Mn2CoS6 [C2/m, No. 12]
functional: DFT-HSE06
remark: another spin order may be lower
total magnetic moment: 5.10 μB/formula unit